Computed values

r2SCAN+rVV10 gives Rb2Te2 (Pbam) an elastic constant C11 of 25.7 GPa, an elastic constant C12 of 9.4 GPa, an elastic constant C13 of 10.9 GPa, an elastic constant C22 of 29.9 GPa, an elastic constant C23 of 11.9 GPa and an elastic constant C33 of 37.6 GPa.

DFT-r2SCAN predicts that Y2Sc2CBi2 (I4/mmm) has an average QTAIM atomic volume of Y of 17.8 Å³, an average QTAIM atomic volume of Sc of 11.7 Å³, an average QTAIM atomic volume of C of 18.0 Å³ and an average QTAIM atomic volume of Bi of 44.0 Å³.

DFT-r2SCAN predicts that tetragonal PtIr₃Sr₂Ge₄ (P4̄m2, no. 115) has a cell volume per atom of 18.9 Å³ per atom.

DFT-HSE06 predicts that double perovskite NbLa₂LiO₆ (+0.5% (001) biaxial strain) has a theoretical minimum direct band gap of 5.159 eV.

r2SCAN+SOC gives the orthorhombic Cu₂BaP₄(010) surface (Fddd, no. 70) (7.5 Å thin film) an electronic density of states near the Fermi level (within about 0.2 eV) of 0.182 states/eV per atom.

DFT-r2SCAN gives hexagonal NpB₃F₁₂ (P6₃/m, no. 176) a DOS effective mass m_d* of the conduction band of 48 m₀, an effective density of states for electrons at T = 300 K of 8.4e+21 cm^-3, a ΔE to next CB (same spin) of 0.00 eV, a hole DOS effective mass of 38 m₀, a VB effective density of states at 300 K of 6e+21 cm^-3 and a spacing between the uppermost valence band and the next one of like spin of 0.00 eV.

AM05 gives hexagonal tricobalt nitride (-2.25% (112̄0) biaxial strain) an electronic density of states near the Fermi level (within about 0.2 eV) of 1.216 states/eV per atom, a spin polarisation in the vicinity of the Fermi level of -39.73 % and a highest spin magnetic moment among all atomic sites of 0.810 μB.

r2SCAN with HSE06 band edges gives a S dopant on an O site in rutile germanium dioxide (remark: further charges may be stable) a (+/0) level relative to the valence band maximum of 1.53 eV and a (+/0) level's depth below the conduction band minimum of 2.21 eV.

evGW0 gives orthorhombic RbH₃Se₂O₆ (P2₁2₁2₁, no. 19) (r2SCAN-optimized structure) a theoretical direct band gap of 7.58 eV. Experimentally, it has an optical gap of 4.84 eV (single crystal, 293 K, optical absorption edge).

DFT-r2SCAN gives orthorhombic AlCaGe (Pnma, no. 62) a σ_abs/V for a small spherical nanoparticle in water at λ = 400–700 nm of 11 μm²/μm³ and a σ_abs/V for a small spherical nanoparticle in water at λ = 700–1350 nm of 6.4 μm²/μm³.

DFT-r2SCAN gives orthorhombic Ag₃ZrSi (Cmcm, no. 63) a formation energy from the elements of -0.15 eV atom⁻¹.

DFT-r2SCAN gives trigonal ordered NaNbSe₁.₅S₀.₅ (P3m1, no. 156) a cell volume per atom of 19.8 Å³ per atom.

DFT-HSE06 predicts that monoclinic CoIr₂Ru (Cm, no. 8) has an electronic density of states near the Fermi level (within about 0.2 eV) of 0.515 states/eV per atom, a spin polarisation in the vicinity of the Fermi level of -7.55 % and a highest spin magnetic moment among all atomic sites of 2.384 μB.

PET-OMat-S (machine-learned potential) predicts that tetragonal Zn₂Ag₂Y (I4/mmm, no. 139) (-2.4% (110) biaxial strain) has a min. optical phonon freq. at Γ (imag. as negative) of 86.69 cm⁻¹.

DFT-r2SCAN predicts that SrAuPdSi2 (I-4m2) has an e-ph resistivity at 300 K (I ∥ ab) of 25.50 micro-ohm cm, a ρ_ph(300 K) along c of 15.36 micro-ohm cm, an electron-phonon coupling constant λ of 0.505 and a mean free path of electrons at 300 K of 6.611 nm.

LAK gives tetragonal tungsten oxytetrachloride (WOCl₄) (I4, no. 79) a formation energy from the elements of -1.49 eV atom⁻¹. As measured, it has a formation enthalpy of -1.169 eV/atom.

DFT-r2SCAN gives monoclinic Mg₇Y₄Si₆ (C2/m, no. 12) a perceptual lightness L* of 75, a CIELAB red-green coordinate a* of 0.00, a b* (CIELAB color) of 0.00 and a CIE 1976 a,b chroma of 0.00.

DFT-r2SCAN predicts that tetragonal IrFe₄ (I4/m, no. 87) (under uniaxial strain of +3% in the [110] direction) has a min. optical phonon freq. at Γ (imag. as negative) of 159.7 cm⁻¹.

r2SCAN+rVV10 with HSE06 band edges predicts that a vacant Ga site in monoclinic gallium telluride (C2/m, no. 12) (4i position, fractional coordinates 0.26, 0, 0.7) has a (-/2-) level relative to the valence band maximum of 1.26 eV, a (-/2-) level's depth below the conduction band minimum of 0.42 eV, a (2-/3-) level relative to the valence band maximum of 1.37 eV and a (2-/3-) level's depth below the conduction band minimum of 0.31 eV.

r2SCAN+rVV10 gives Fr2LiAmI6 (Fm-3m) a μ_0M_s of 0.16 T.

r2SCAN+rVV10 gives post-perovskite CaPtO₃ (110) deposited on cubic germanium telluride (110) a work of separation W_sep of 1.78 J/m^2, a minimum atom–atom distance between film and substrate of 1.81 Å and a dipole potential step across the interface of 0.555 eV.

DFT-PBEsol predicts that tetragonal GaCu₃ (I4/mmm, no. 139) has a cell volume per atom of 12.0 Å³ per atom.

DFT-HSE06 predicts that a vacant F site in monoclinic Y₂K₅Si₄O₁₃F (P2₁/m, no. 11) (remark: further charges may be stable) has a (+/0) level relative to the valence band maximum of 4.21 eV, a (+/0) level's depth below the conduction band minimum of 1.96 eV, a (0/-) level relative to the valence band maximum of 5.66 eV and a (0/-) level's depth below the conduction band minimum of 0.52 eV.

HSEsol gives NaCu15Ga16Te32 (P-4) a magnetic moment per atom of 0.00 μB per atom.

r2SCAN+rVV10 gives Na2Zn2(C2O4)3·2H2O (P21/c) an O 2p PDOS per atom integrated over occupied states of 4.8 and an oxygen 2p band centre (filled states only, valence band top at zero) of -3.60 eV.

HSE06+D3 predicts that trigonal Al₂Ca₂Te₅ (P3̄m1, no. 164) (-0.8% (0001) biaxial strain) has a unit-cell edge length a of 4.294 Å, a lattice parameter c of 18.39 Å, a crystal density of 4.367 g/cm³, an average nearest-neighbour interatomic distance of 2.745 Å, a minimum first-shell distance around Te of 2.498 Å and a longest center-to-vertex distance in the Te coordination polyhedron of 3.126 Å.

r2SCAN+rVV10 predicts that C9H15NO8 (P21) has a N 2p PDOS per atom integrated over occupied states of 3.3 and a nitrogen 2p band centre (filled states only, valence band top at zero) of -7.74 eV.

PBEsol+DMFT gives a (001)-oriented film of calcium ruthenium trioxide (CaRuO₃) (t ≈ 8 Å, outermost O atoms replaced with S) a largest lasting magnetic moment of any d shell in the paramagnetic regime of 0.752 μB, a largest instantaneous d-electron local moment of 1.642 μB and a quasiparticle mass renormalization of 1.666.

DFT-HSE06 predicts that tetragonal SnGdC (P4/nmm, no. 129) (remark: doubtful: it relaxed to a cell whose proportions differ from the given one's by over 8%) has a theoretical band gap of 0.00 eV.

r2SCAN+SOC gives electrons in Ba2HoNbO6 (Fm-3m) a S (300 K, doping 1e+18 cm⁻³) of -666 μV K⁻¹, a S (300 K, doping 1e+19 cm⁻³) of -468 μV K⁻¹, a S (300 K, doping 1e+20 cm⁻³) of -273 μV K⁻¹ and a S (300 K, doping 1e+21 cm⁻³) of -92 μV K⁻¹.

r2SCAN+D4 gives chalcopyrite ZnGeSb₂ (I4̄2d, no. 122) a crystal density of 5.63 g/cm³ and a decomposition energy (negative if stable) of 16 meV per atom.

DFT-r2SCAN gives hexagonal Co₅Si₃ (P6₃/mcm, no. 193) an elastic constant C11 of 325 GPa, an elastic constant C12 of 136 GPa, an elastic constant C13 of 121 GPa, an elastic constant C33 of 368 GPa and an elastic constant C44 of 71.1 GPa.